Simulation summary

| compound | symmetry | method | remark | magnetic moment per formula unit [μB] |
|---|---|---|---|---|
| wolframite-type manganese molybdate | - | LDA+U | not the ground state | 5.00 |
| Mg3Te4Zn | P-43m | r²SCAN+rVV10 | - | 0.00 |
| Sn4O5F6 | Cmmm | HSE06 hybrid DFT | - | 0.00 |
| BiCa2MnO6 | P21/c | HSE06 hybrid DFT | - | 0.00 |
| Al2CoNi2 | R-3m | r²SCAN+rVV10 | another spin order may be lower | 1.10 |
| BaCo2(AsO4)2 | R-3 | r²SCAN+U | the magnetic order is undecided | 6.00 |
| GdH6Ir | F-43m | r2SCAN meta-GGA | - | 7.00 |
| Li17MnO36Ta17Ti | Cm | r2SCAN meta-GGA | the magnetic order is undecided | 5.00 |
| CrCu3 | Fm-3m | rSCAN | not the ground state | 3.85 |
| zinc blende cobalt(II) oxide | F-43m | r2SCAN meta-GGA | - | 0.00 |
| L12 In3U | - | r2SCAN meta-GGA | - | 0.00 |
| NiP4Pd | P2/c | r²SCAN+rVV10 | - | 0.00 |
| O16Si3V10 | R-3m | r2SCAN meta-GGA | - | 0.00 |
| AgCo6Ni | P4/mmm | DFT-LDA | another spin order may be lower | 10.10 |
| 2H-CdI2 | P-3m1 | rev-vdW-DF2 | - | 0.00 |
| Be2Cs2O3 | P21/c | r2SCAN meta-GGA | - | 0.00 |
| Mn3O6Rb | C2/m | r²SCAN+U | - | 0.00 |
| Cs2BaPaSe4 | P2/m | r²SCAN+rVV10 | - | 0.00 |
| In2IrZr6 | P-62m | r2SCAN meta-GGA | - | 1.07 |
| Fe4ScTa | P-6m2 | r2SCAN meta-GGA | - | 7.41 |
| HgPd2Te3 | P-3m1 | r²SCAN+rVV10 | - | 0.00 |
| As16Ba7CuFe8O44 | Pm | r²SCAN+U | the magnetic order is undecided | 1.00 |
| Ir2NZr4 | Fd-3m | r2SCAN meta-GGA | - | 0.00 |
| Fe3Rh4 | R-3 | r2SCAN meta-GGA | - | 14.11 |